Computed values

Calculations on BCo$_{4}$U [P6/mmm] with r²SCAN yield an elastic constant C$_{11}$ of 279 GPa, an elastic constant C$_{12}$ of 109 GPa, an elastic constant C$_{13}$ of 131 GPa, an elastic constant C$_{33}$ of 334 GPa and an elastic constant C$_{44}$ of 76.0 GPa.
Calculations on Ba$_{2}$MnS$_{4}$ [Pnma] with r²SCAN+rVV10 yield an elastic constant C$_{44}$ of 15.5 GPa, an elastic constant C$_{55}$ of 13.3 GPa and an elastic constant C$_{66}$ of 20.8 GPa.
Calculations on Ba4SnTe5 [I4] with r²SCAN+rVV10 and r²SCAN yield an elastic constant C$_{11}$ of 72.8 GPa, an elastic constant C$_{12}$ of 17.1 GPa, an elastic constant C$_{13}$ of 8.1 GPa, an elastic constant C$_{33}$ of 74.9 GPa, an elastic constant C$_{44}$ of 9.6 GPa and an elastic constant C$_{66}$ of 20.3 GPa.
With r²SCAN, we obtain for NbCoNi2 [Amm2] an elastic constant C$_{44}$ of 106 GPa, an elastic constant C$_{55}$ of 86.5 GPa and an elastic constant C$_{66}$ of 85.1 GPa.
Calculations on Al$_{4}$Fe$_{5}$Ga [P4/mmm] with r²SCAN yield an elastic constant C$_{11}$ of 354 GPa, an elastic constant C$_{12}$ of 5.2 GPa, an elastic constant C$_{13}$ of 82.0 GPa, an elastic constant C$_{33}$ of 229 GPa, an elastic constant C$_{44}$ of 93.2 GPa and an elastic constant C$_{66}$ of 29.9 GPa.
Calculations on Ag$_{2}$GaSSe$_{2}$ [Cc] with r²SCAN yield an elastic constant C$_{11}$ of 78.4 GPa, an elastic constant C$_{12}$ of 51.0 GPa, an elastic constant C$_{13}$ of 46.1 GPa, an elastic constant C$_{22}$ of 83.0 GPa, an elastic constant C$_{23}$ of 46.8 GPa and an elastic constant C$_{33}$ of 82.2 GPa.
With r²SCAN+rVV10, we obtain for BaAg2SnSe4 [Ama2] an elastic constant C$_{44}$ of 12.8 GPa, an elastic constant C$_{55}$ of 15.5 GPa and an elastic constant C$_{66}$ of 16.1 GPa.
With r²SCAN, we obtain for AuF$_{8}$Pd$_{2}$ [C2/m] an elastic constant C$_{44}$ of 5.9 GPa, an elastic constant C$_{55}$ of 13.1 GPa, an elastic constant C$_{66}$ of 11.4 GPa, an elastic constant C$_{15}$ of -8.8 GPa, an elastic constant C$_{25}$ of 9.2 GPa and an elastic constant C$_{35}$ of -0.4 GPa.